DFT results

DFT (r2SCAN) gives monoclinic Pt3GaSi2 (space group P2_1/m) a number of electrons in occupied 3p states per Si atom of 2.7 and a silicon 3p band centre (filled states only, Fermi level at zero) of -4.84 eV. DFT (r2SCAN) gives PdAuSn2 (space group P-3m1) a number of electrons in occupied 5p states per Sn atom of 2.6 and a tin 5p band centre (filled states only, Fermi level at zero) of -3.32 eV. r²SCAN+rVV10 predicts that monoclinic LiCa2BiSe4 (space group P2/m) has a number of electrons in occupied 6s states per Bi atom of 2.0, a barycentre of the filled part of the Bi 6s band referenced to the valence band edge Ev of -9.99 eV, a number of electrons in occupied 6p states per Bi atom of 2.2, a number of electrons in occupied 4p states per Se atom of 5.1 and a barycentre of the filled part of the Se 4p band referenced to the valence band edge Ev of -1.60 eV. DFT (r2SCAN) gives KAsO3 (space group P212121) a number of electrons in occupied 2p states per O atom of 5.0 and a barycentre of the filled part of the O 2p band referenced to the valence band edge Ev of -1.87 eV. DFT (r2SCAN) gives cubic IrAgZn2 (space group Fm-3m) a number of electrons in occupied 5d states per Ir atom of 8.6, an iridium 5d band centre (filled states only, Fermi level at zero) of -2.33 eV, a number of electrons in occupied 4d states per Ag atom of 9.8, a silver 4d band centre (filled states only, Fermi level at zero) of -5.49 eV, a number of electrons in occupied 3d states per Zn atom of 10 and a zinc 3d band centre (filled states only, Fermi level at zero) of -7.49 eV. DFT (r2SCAN) predicts that trigonal Ba3CaSb2O9 (space group P-3m1) has a number of electrons in occupied 5p states per Ba atom of 5.9, a barycentre of the filled part of the Ba 5p band referenced to the valence band edge Ev of -10.52 eV, a number of electrons in occupied 5s states per Sb atom of 0.7, a barycentre of the filled part of the Sb 5s band referenced to the valence band edge Ev of -7.67 eV, a number of electrons in occupied 5p states per Sb atom of 1.1 and a barycentre of the filled part of the Sb 5p band referenced to the valence band edge Ev of -4.22 eV. DFT (r2SCAN) gives orthorhombic Ru3PdGa4 (space group Pmmm) a number of electrons in occupied 4p states per Ga atom of 2.0 and a gallium 4p band centre (filled states only, Fermi level at zero) of -4.15 eV. r²SCAN+U gives BiCrO4 (space group Fddd) a number of electrons in occupied 6s states per Bi atom of 1.8, a bismuth 6s band centre (filled states only, Fermi level at zero) of -9.43 eV, a number of electrons in occupied 6p states per Bi atom of 1.1, a bismuth 6p band centre (filled states only, Fermi level at zero) of -5.84 eV, a number of electrons in occupied 3d states per Cr atom of 3.9 and a chromium 3d band centre (filled states only, Fermi level at zero) of -4.96 eV. r²SCAN+U predicts that tetragonal CdPaPuO6 (space group P4_2nm) has a number of electrons in occupied 4d states per Cd atom of 9.9, a barycentre of the filled part of the Cd 4d band referenced to the valence band edge Ev of -6.40 eV, a number of electrons in occupied 6d states per Pa atom of 1.6, a barycentre of the filled part of the Pa 6d band referenced to the valence band edge Ev of -3.17 eV, a number of electrons in occupied 5f states per Pa atom of 1.5 and a barycentre of the filled part of the Pa 5f band referenced to the valence band edge Ev of -1.87 eV. DFT (r2SCAN) predicts that Ti2TaZn (space group P4/mmm) has a number of electrons in occupied 3d states per Ti atom of 3.0, a titanium 3d band centre (filled states only, Fermi level at zero) of -1.39 eV, a number of electrons in occupied 5d states per Ta atom of 4.4, a tantalum 5d band centre (filled states only, Fermi level at zero) of -1.70 eV, a number of electrons in occupied 3d states per Zn atom of 9.9 and a zinc 3d band centre (filled states only, Fermi level at zero) of -7.10 eV. DFT (r2SCAN) predicts that monoclinic Y2InGe (space group P2_1/m) has a number of electrons in occupied 4d states per Y atom of 2.0, an yttrium 4d band centre (filled states only, Fermi level at zero) of -1.75 eV, a number of electrons in occupied 5s states per In atom of 1.1, an indium 5s band centre (filled states only, Fermi level at zero) of -5.63 eV, a number of electrons in occupied 5p states per In atom of 2.3 and an indium 5p band centre (filled states only, Fermi level at zero) of -2.06 eV. DFT (r2SCAN) predicts that orthorhombic ScZr2N2 (space group Immm) has a number of electrons in occupied 3d states per Sc atom of 1.7, a scandium 3d band centre (filled states only, Fermi level at zero) of -2.21 eV, a number of electrons in occupied 4d states per Zr atom of 2.6, a zirconium 4d band centre (filled states only, Fermi level at zero) of -2.81 eV, a number of electrons in occupied 2p states per N atom of 4.1 and a nitrogen 2p band centre (filled states only, Fermi level at zero) of -4.74 eV.